LaFe₂GeSi in I4mm by r2SCAN → formation enthalpy -0.5 eV atom⁻¹
Sc₆ZnSn₂ in P6̄2m by r2SCAN → formation enthalpy -0.5 eV atom⁻¹
Sr3PbCu2O6 in P-1, P-1 order with 39% unlike pairs by SevenNet-l3i5 (machine-learned potential) → formation enthalpy -1.8 eV atom⁻¹
VNi₂Si₃ in P4̄m2 by RPA@r2SCAN → formation enthalpy -0.2 eV atom⁻¹